| crystal | symmetry | system | functional | result |
|---|---|---|---|---|
| LaNiIn intermetallic | #157 | zinc substitutional on indium, sublattice concentration 1/9 | r²SCAN+SOC | mean density of states in a window of roughly ±0.4 eV centred on EF 0.688 states/eV per atom |
| Ru2RhAl3 intermetallic | #123 | silver substitutional on rhodium, sublattice concentration 1/4 | r2SCAN | mean density of states in a window of roughly ±0.4 eV centred on EF 0.484 states/eV per atom |
| HfCu2 | P6/mmm | - | r²SCAN+SOC | mean density of states in a window of roughly ±0.4 eV centred on EF 0.512 states/eV per atom |
| potassium silver copper fluoride K2AgCuF6 | #139 | neutral fluorine vacancy defect, supercell of 30 atoms | r²SCAN+D3(BJ) | mean density of states in a window of roughly ±0.4 eV centred on EF 0.313 states/eV per atom |
| NbCo9Al2 | P4/mmm | neutral N interstitial, 48-atom cell | r2SCAN | mean density of states in a window of roughly ±0.4 eV centred on EF 0.737 states/eV per atom; spin polarization ratio near the Fermi energy -64.47 %; total spin moment per cell 35.87 Bohr magnetons; maximum site-projected spin moment 1.819 Bohr magnetons |
| lanthanum platinum arsenide LaPtAs | #187 | barium substitutional on lanthanum, sublattice concentration 1/12 | PBEsol | mean density of states in a window of roughly ±0.4 eV centred on EF 0.392 states/eV per atom |
| Ru5PdGa6 | C2/m | Pb substituting for Ga (next to 6 Ga, 1 Pd and 7 Ru), 1 in 12 | r²SCAN+SOC | mean density of states in a window of roughly ±0.4 eV centred on EF 0.486 states/eV per atom |
| Sc8BiSbTe6 | #42 | uniaxially strained by -2% along [010] | PBEsol | mean density of states in a window of roughly ±0.4 eV centred on EF 0.626 states/eV per atom; E_strain 1.681 meV atom⁻¹; uniaxial normal stress (compression negative) -1.248 GPa |